DFT results

compound  theory  minimum distance across the interface d_min [Å]  interface dipole potential [eV]
BeO (101̄0) covered by ScS (100)  r²SCAN+rVV10  2.39  -0.04